Bi$_{2}$Pd$_{9}$V in P4/mmm by DFT-r2SCAN -> total magnetic moment 0.00 μB/formula unit
Na4Bi3TaO12 in R-3 by DFT-r2SCAN -> total magnetic moment 0.00 μB/formula unit
AuIn$_{3}$Na$_{3}$O$_{8}$ in C2/m by DFT-r2SCAN -> total magnetic moment 0.00 μB/formula unit
ZrTi2N3I3 in Pmm2 by DFT-PBE -> total magnetic moment 0.00 μB/formula unit